orthorhombic Pt$_3$Cu intermetallic (Pmmm) by PET-OMat-S (machine-learned potential) => unit cell volume (Z = 1) 59.17 Å³
triclinic Na$_2$NiV$_2$O$_7$ (sodium nickel vanadium oxide) (P1) by PBE+U => unit cell volume (24 atoms) 368.4 Å³
cubic TlI (thallium iodide) (F-43m) by DFT (PBEsol) => unit cell volume (8 atoms) 461.9 Å³
monoclinic GeNb$_2$Si$_7$W$_2$ (Pm) by MACE-MPA-0 (machine-learned potential) => unit cell volume 170.0 Å³, number of formula units Z 1